When monoclinic iron distannide (FeSn2) [C2/m, No. 12] is calculated with r²SCAN, the electronic density of states N(E_F) with SO coupling is 0.53 per eV per atom.